DFT results

r²SCAN predicts that tetragonal Bi₂SrO₄ in I4₁ has a field gradient Vzz (Sr) of 11.9 ×10²¹ V/m², a field gradient's asymmetry (Sr) of 0.16, a quadrupole coupling size (Sr) of 87.9 MHz, a highest NQR line (Sr) of 14.6 MHz, a field gradient Vzz (Bi) of -57.6 ×10²¹ V/m² and a field gradient's asymmetry (Bi) of 0.16.
r²SCAN+rVV10 predicts that FrLiMgTe2 in I-4m2 has a field gradient Vzz (Fr) of -4.09 ×10²¹ V/m², a field gradient's asymmetry (Fr) of 0.00, a field gradient Vzz (Li) of -0.007 ×10²¹ V/m², a field gradient's asymmetry (Li) of 0.00, a quadrupole coupling size (Li) of 0.0069 MHz and a highest NQR line (Li) of 0.0034 MHz.
r²SCAN predicts that Mg3Ni2In in Fd-3m has a field gradient Vzz (Mg) of -1.53 ×10²¹ V/m², a field gradient's asymmetry (Mg) of 0.33, a quadrupole coupling size (Mg) of 7.34 MHz, a highest NQR line (Mg) of 2.16 MHz, a field gradient Vzz (Ni) of -1.84 ×10²¹ V/m² and a field gradient's asymmetry (Ni) of 0.00.
r²SCAN+U gives tetragonal RhGaCuO₄ in P4₁22 a field gradient Vzz (Cu) of -19.2 ×10²¹ V/m², a field gradient's asymmetry (Cu) of 0.01, a quadrupole coupling size (Cu) of 102 MHz, a highest NQR line (Cu) of 51.0 MHz, a field gradient Vzz (Ga) of 2.06 ×10²¹ V/m² and a field gradient's asymmetry (Ga) of 0.99.
r²SCAN+U+rVV10 predicts that monoclinic C₆H₁₂N₂NiO₆ in P2₁ has a field gradient Vzz (Ni) of 11.9 ×10²¹ V/m², a field gradient's asymmetry (Ni) of 0.14, a quadrupole coupling size (Ni) of 46.4 MHz and a highest NQR line (Ni) of 23.3 MHz.
r²SCAN+U gives orthorhombic TaSnTi₂O₈ in Cmmm a field gradient Vzz (Ti) of 3.93 ×10²¹ V/m², a field gradient's asymmetry (Ti) of 0.27, a quadrupole coupling size (Ti) of 23.5 MHz, a highest NQR line (Ti) of 5.00 MHz, a field gradient Vzz (Sn) of -9.01 ×10²¹ V/m² and a field gradient's asymmetry (Sn) of 0.70.
r²SCAN predicts that orthorhombic Mo₃NbTi₂ in Cmmm has a field gradient Vzz (Nb) of -0.90 ×10²¹ V/m², a field gradient's asymmetry (Nb) of 0.41, a quadrupole coupling size (Nb) of 6.94 MHz and a highest NQR line (Nb) of 1.14 MHz.
r²SCAN predicts that orthorhombic PdCo₅Ti₆ in Immm has a field gradient Vzz (Pd) of 0.86 ×10²¹ V/m², a field gradient's asymmetry (Pd) of 0.21, a quadrupole coupling size (Pd) of 13.7 MHz and a highest NQR line (Pd) of 4.09 MHz.